Simulation summary

Ge<sub>5</sub>SbTe<sub>7</sub> (space group Cm), (001) slab; DFT (r2SCAN); r2SCAN molecular adsorption energy of H<sub>2</sub>O: -0.24 eV